Calculated properties

Neutral Au$_{\mathrm{Ga}}$ in AuGaSc (P-6m2, no. 187) (36-atom cell, from the pure elements) was studied in r2SCAN+SOC (remark: doubtful: it includes the strain energy of another functional's geometry), where its defect formation energy equals 0.27 eV. A neutral O vacancy in GdSnO (P4/nmm) (24-atom cell, from the pure elements) was studied in PBEsol, where its defect formation energy equals 5.77 eV. Neutral V$_{\mathrm{Te}}$ (site 5 of 7) in HfSeTe$_7$Zr$_3$ (Pm, no. 6) (24-atom cell, from the pure elements) was studied in MACE-MPA-0 (machine-learned potential) (remark: doubtful: it includes the strain energy of another functional's geometry), where its defect formation energy equals 2.20 eV. Neutral V$_{\mathrm{Fe}}$ in FeZr (Pm-3m, no. 221) (32-atom cell, Zr-rich) was studied in r2SCAN (remark: doubtful: the cells may be in different spin or electronic states, so their differences needn't come from the stated change), where its defect formation energy equals 0.09 eV. A neutral Ca vacancy (14-fold site) in Ca9Sn3O2 (P-3m1) (28-atom cell, from the pure elements) was studied in r2SCAN+D3(BJ)-ATM (remark: doubtful: it includes the strain energy of another functional's geometry), where its defect formation energy equals 1.86 eV. Within PBEsol, neutral V$_{\mathrm{Ge}}$ in hafnium germanate (HfGeO$_4$) (P4/nbm, no. 125) (48-atom cell, from the pure elements) is found to have a defect formation energy of 11.31 eV. Within PBEsol, a neutral Si interstitial in Zr3Ni4Si4 (Immm) (33-atom cell, from the pure elements) is found to have a defect formation energy of 2.22 eV. Neutral Mg$_{\mathrm{Cd}}$ (site 5 of 6) in Cd$_6$MgSe$_6$Te (R3m, no. 160) (42-atom cell, from the pure elements) was studied in TM (remark: doubtful: it includes the strain energy of another functional's geometry), where its defect formation energy equals -1.41 eV. Within PBEsol, neutral V$_{\mathrm{La}}$ (next to 3 Bi and 3 Te) in Bi$_3$La$_6$SbTe$_2$ (C2/m, no. 12) (36-atom cell, from the pure elements) (remark: doubtful: it relaxed to a cell whose proportions differ from the given one's by over 8%) is found to have a defect formation energy of 3.03 eV. Neutral Mo$_{\mathrm{Al}}$ in Al$_2$Mo$_5$W (P-4m2, no. 115) (32-atom cell, from the pure elements) was studied in SevenNet-0 (machine-learned potential), where its defect formation energy equals 0.76 eV. Neutral V$_{\mathrm{Bi}}$ in anti-Th3P4-type Bi$_3$La$_4$ (Bi-rich) was studied in r2SCAN+rVV10, where its defect formation energy equals 3.84 eV. Neutral V$_{\mathrm{Si}}$ in La$_{10}$O$_3$Si$_8$ (P6/mmm, no. 191) (site 6k at 0.22 0 0.5, Si-rich) was studied in r2SCAN, where its defect formation energy equals 2.16 eV. Within r2SCAN, neutral V$_{\mathrm{Ga}}$ (site 2 of 2) in GaInSb$_2$ (C222, no. 21) (36-atom cell, from the pure elements) is found to have a defect formation energy of 0.32 eV. Neutral V$_{\mathrm{Mn}}$ in IrMnO$_6$Sr (P312, no. 149) (Mn-rich) was studied in r2SCAN+U, where its defect formation energy equals 7.98 eV. Neutral V$_{\mathrm{Zn}}$ (site 1 of 2) in CdTe$_4$Zn$_3$ (P-4m2, no. 115) (32-atom cell, from the pure elements) was studied in PBEsol, where its defect formation energy equals 2.23 eV. Neutral V$_{\mathrm{Ta}}$ (next to 5 Se and 1 Te) in Mo$_2$Se$_5$Ta$_2$Te$_3$ (P1, no. 1) (24-atom cell, from the pure elements) was studied in rev-vdW-DF2, where its defect formation energy equals 3.15 eV.